Computed values

| Formula | Symmetry | System | Theory | Result |
|---|---|---|---|---|
| Li2TeIBr5 | Cm | - | r2SCAN+D3(BJ) | lowest optical phonon frequency at Γ (imaginary shown as negative) 59.44 cm⁻¹ |
| LaSc3S4 | Pm-3m | -0.75% biaxial strain in the (001) plane | DFT-r2SCAN | lowest optical phonon frequency at Γ (imaginary shown as negative) 93.66 cm⁻¹ |
| tetragonal sodium indium gallium telluride (Na2InGaTe4) | I-4 | - | DFT-PBEsol | lowest optical phonon frequency at Γ (imaginary shown as negative) 28.29 cm⁻¹; mean clamped-ion dielectric constant 6.666; directionally averaged long-wavelength refractive index 2.582 |
| trigonal SrInO6I | P312 | cell parameters taken from RaInO6I | PET-MAD-S 1.6 (machine-learned potential) | lowest optical phonon frequency at Γ (imaginary shown as negative) 90.72 cm⁻¹ |